First-principles data

According to r²SCAN, BaZnSb [P4/nmm] has a total magnetic moment of 0.00 μB per formula unit. According to r²SCAN, Chevrel-phase UMo6S8 has a magnetic moment of 0.00 μB/formula unit. At the r²SCAN level, tetragonal FeRh4ZnSn2 [P4/mmm] (remark: another spin order may be lower) shows a net moment per formula unit of 4.21 μB. According to vdW-DF2, trigonal LaMn2Sb2 [P-3m1] has a total spin moment of 0.00 μB per formula unit. At the r²SCAN level, orthorhombic Hf9C4N6 [Cmcm] shows a magnetic moment per formula unit of 0.00 μB. At the r²SCAN level, tetragonal Mg4CuAg3Sb4 [I-42m] shows a net magnetic moment of 0.00 μB/formula unit. According to OFR2, tetragonal U3Si has a net magnetisation of 0.00 μB per formula unit. According to r2SCANh, tetragonal CuAsS2 [I-42d] has a magnetic moment per formula unit of 0.00 μB.